First-principles data

[PBEsol+DMFT] Ta4MoC4 [#87]: electronic heat capacity coefficient γ = 6.084 mJ/(mol K²)
[DFT (r2SCAN)] Ag5Mg3F12 [#189]: isochoric heat capacity (50 K) = 122 J/(mol K), isochoric heat capacity (100 K) = 250 J/(mol K), isochoric heat capacity (200 K) = 392 J/(mol K), isochoric heat capacity (298 K) = 444 J/(mol K), isochoric heat capacity (600 K) = 484 J/(mol K), isochoric heat capacity (1000 K) = 494 J/(mol K)